Simulation summary

crystal  space group  theory  result
orthorhombic TaCoGe  Pnma, #62  r²SCAN  volume of the unit cell (Z = 4) 165.2 Å³
monoclinic Nb2AsP  Pc, #7  PET-MAD-S 1.6 (machine-learned potential)  unit cell volume 134.1 Å³; number of atoms in the cell 8; volume per atom 16.76 Å³
Pd2AgCd  I4/mmm  r²SCAN  cell volume V 263.2 Å³; number of atoms in the cell 16
monoclinic K3TlIn2I6  Cm, #8  r²SCAN  unit cell volume 1065 Å³; number of formula units Z 2
Re4S5Se3  Cm  r2SCAN+D3(BJ)  volume of the conventional unit cell (24 atoms) 451.9 Å³; volume per atom 18.83 Å³
rhombohedral MgCdTe2  R3m, #160  MS0  volume of the unit cell (hexagonal axes, 12 atoms) 412.6 Å³; volume per atom 34.38 Å³
orthorhombic PbSiC2  Amm2, #38  GGA-PBEsol  unit cell volume (Z = 4) 244.1 Å³; volume per atom 15.26 Å³
monoclinic Mn2MoCl7  C2, #5  r2SCAN+rVV10  unit cell volume (40 atoms) 900.4 Å³
cubic InSn  P2_13, #198  r²SCAN  unit cell volume (8 atoms) 223.4 Å³
CrB-type scandium monosilicide  -  MS2  volume of the conventional unit cell (Z = 4) 143.8 Å³
tetragonal V4Al5  I4/mmm, #139  GGA-PBEsol  conventional cell volume (18 atoms) 253.8 Å³
tetragonal PaCuAs2  P4/nmm, #129  r²SCAN  unit-cell volume (8 atoms) 150.6 Å³